Computed values

Compound; Symmetry; Theory; Result
tetragonal MnIrO₄; No. 109; r2SCAN+U; D(EF) with spin-orbit interaction 0.40 per eV per atom
monoclinic Ag₂Sn; No. 12; r2SCAN; D(EF) with spin-orbit interaction 0.30 per eV per atom
tetragonal Y₂Ir₃AlSi₄; No. 115; r2SCAN; "D(EF) with spin-orbit interaction 0.46 per eV per atom; cohesive energy with SOC 5.94 eV per atom"
orthorhombic Ba₆IrCu₂; No. 58; r2SCAN; D(EF) with spin-orbit interaction 0.54 per eV per atom
tetragonal Mn₃Pt₄Ga; No. 139; r2SCAN; D(EF) with spin-orbit interaction 0.20 per eV per atom
Ti2Ir3Zn; P4/mmm; r2SCAN; "D(EF) with spin-orbit interaction 0.62 per eV per atom; cohesive energy with SOC 5.76 eV per atom"
monoclinic Mg₄PtSn; No. 15; r2SCAN; D(EF) with spin-orbit interaction 0.33 per eV per atom
tetragonal RaAl₄; No. 139; r2SCAN; D(EF) with spin-orbit interaction 0.23 per eV per atom
monoclinic Ge₂SbS₃; No. 11; r2SCAN+rVV10; D(EF) with spin-orbit interaction 0.22 per eV per atom
monoclinic Ni₅Pd₂Pt₂; No. 12; r2SCAN; D(EF) with spin-orbit interaction 1.10 per eV per atom
tetragonal ZrPt₂Au; No. 119; r2SCAN; D(EF) with spin-orbit interaction 0.28 per eV per atom
tetragonal LaRu₂Sb₂; No. 129; r2SCAN; D(EF) with spin-orbit interaction 0.60 per eV per atom
monoclinic La₄Bi₂SbTe; No. 10; r2SCAN+rVV10; D(EF) with spin-orbit interaction 0.31 per eV per atom
PdCuAuIn; Pmmm; r2SCAN; D(EF) with spin-orbit interaction 0.38 per eV per atom
orthorhombic AgGaSn; No. 44; r2SCAN; D(EF) with spin-orbit interaction 0.27 per eV per atom
Hf3CoIn; P21/m; r2SCAN; D(EF) with spin-orbit interaction 0.69 per eV per atom
TaCrPt6; P4/mmm; r2SCAN; "D(EF) with spin-orbit interaction 0.63 per eV per atom; cohesive energy with SOC 5.79 eV per atom"
hexagonal Zr₆NiAu₂; No. 189; r2SCAN; D(EF) with spin-orbit interaction 1.28 per eV per atom
Ba4AlSb4; P42/nmc; r2SCAN+rVV10; D(EF) with spin-orbit interaction 0.57 per eV per atom
trigonal Hf₂Rh₃Sn; No. 164; r2SCAN; D(EF) with spin-orbit interaction 0.61 per eV per atom
Ba6Bi2NS; Fm-3m; r2SCAN+rVV10; D(EF) with spin-orbit interaction 0.47 per eV per atom
orthorhombic Ba₂Ag₃Sn; No. 69; r2SCAN; D(EF) with spin-orbit interaction 0.49 per eV per atom
tetragonal Ba₂MgAgAu; No. 129; r2SCAN; D(EF) with spin-orbit interaction 0.67 per eV per atom
monoclinic Ta₅Nb₄In₂; No. 12; r2SCAN; D(EF) with spin-orbit interaction 0.96 per eV per atom